r2SCAN predicts that Fe0.77P0.16C0.07 glass (remark: a learned potential made the glass) has a dens. of 7.112 g/cm3, an average coordination number Z of 11.93, an average bond distance of 2.532 Å and a ΔE_form of -0.011 eV/atom.